| Formula | Symmetry | Case | Theory | Remark | Density of electronic states g(E) within roughly 0.4 eV on either side of the Fermi level [states/eV per atom] |
|---|---|---|---|---|---|
| BaPdGa6 | No. 123 | Pd-site In (In_Pd), 1 in 4 | r²SCAN | - | 0.289 |
| Ta7Ir | No. 200 | neutral Ta on the Ir site (Ta_Ir), 32-atom cell | GGA-PBEsol | - | 0.931 |
| Au2Al | No. 62 | - | HSE | - | 0.179 |
| Ir4Rh4Zn4Al3Ga | No. 111 | - | optPBE-vdW | doubtful | 0.310 |